First-principles data

According to r²SCAN, a disordered solid solution of Y0.125Gd0.875AlO3 [Pnma] has a symmetric Margules parameter W of 0.035 eV per shared site, a theoretical density of 7.18 g/cm³ and a V/V_Vegard − 1 of 0.0 %.